Calculated properties

Within AM05, W in P6/mmm is found to have a volume of the unit cell (3 atoms) of 48.06 Å³ and a volume per atom of 16.02 Å³. AlRu2Mo in P4/mmm was studied in LDA, where its volume of the unit cell equals 53.86 Å³ and its number of atoms in the cell equals 4. Within PBEsol, digallium pentatelluride in I4/m is found to have a volume of the unit cell (Z = 2) of 419.0 Å³. Pd3Te2Se2 in Cm was studied in PBEsol, where its volume of the unit cell equals 291.1 Å³ and its number of formula units Z equals 2. Within r²SCAN, Ga3Lu5 in P6_3/mcm is found to have a volume of the unit cell (Z = 2) of 381.3 Å³. Within r²SCAN, magnesium silicon phosphide in P4_12_12 is found to have a volume of the unit cell (16 atoms) of 345.1 Å³. Within r²SCAN, AgCuAl2S4 in I-42m is found to have a volume of the unit cell (Z = 2) of 315.2 Å³. In2ZnGeO6 in P4/mmm was studied in MACE-MPA-0 (machine-learned potential), where its volume of the unit cell (10 atoms) equals 113.5 Å³. Within r²SCAN, AlGaF6 in R-3 is found to have a volume of the unit cell (hexagonal axes) of 266.4 Å³ and a number of formula units Z of 3. TiTe3 in P-1 was studied in r²SCAN+D3(BJ), where its volume of the unit cell (Z = 2) equals 216.4 Å³ and its volume per atom equals 27.05 Å³. Within HSE03, Cu2AgAsTe4 in I-42m is found to have a volume of the unit cell (Z = 2) of 452.7 Å³ and a volume per atom of 28.30 Å³. Within PET-OMat-S (machine-learned potential), VTa2C3 in P4/nmm is found to have a volume of the unit cell (12 atoms) of 127.6 Å³. Within r²SCAN, Ti2Sb in P4/nmm is found to have a volume of the unit cell of 114.7 Å³, a number of formula units Z of 2 and a volume per atom of 19.12 Å³. Li4AlGa3O8 in P-3m1 was studied in MACE-MPA-0 (machine-learned potential), where its volume of the unit cell equals 175.6 Å³ and its number of formula units Z equals 1. half-Heusler CoZrSb was studied in r²SCAN+rVV10, where its volume of the unit cell (Z = 4) equals 221.2 Å³. SnGeF4 in C222_1 was studied in r²SCAN+rVV10, where its volume of the unit cell equals 394.4 Å³ and its number of formula units Z equals 4. langbeinite-type thallium cadmium sulfate was studied in vdW-DF-cx, where its volume of the unit cell equals 1098 Å³, its number of atoms in the cell equals 76 and its volume per atom equals 14.45 Å³. Within LAK, half-Heusler yttrium platinum antimonide is found to have a volume of the unit cell of 296.3 Å³ and a number of formula units Z of 4. In2Sc3YN6 in P3m1 was studied in rev-vdW-DF2, where its volume of the unit cell equals 148.3 Å³ and its number of formula units Z equals 1. WTaS2Se2 in P-6m2 was studied in PBE+D3(BJ), where its volume of the unit cell equals 115.9 Å³ and its number of atoms in the cell equals 6. L12 MnNi3 in Pm-3m was studied in PET-OMat-S (machine-learned potential), where its volume of the unit cell equals 44.99 Å³ and its number of atoms in the cell equals 4. AlPdIrTi in F-43m was studied in r²SCAN, where its volume of the unit cell equals 233.6 Å³, its number of formula units Z equals 4 and its volume per atom equals 14.60 Å³. Within PBEsol, Ru4CrNb3 in Im-3m is found to have a volume of the unit cell (Z = 2) of 238.8 Å³ and a volume per atom of 14.93 Å³. Within PBEsol, potassium fluorohafnate in C2/c is found to have a volume of the unit cell of 512.1 Å³ and a number of atoms in the cell of 36.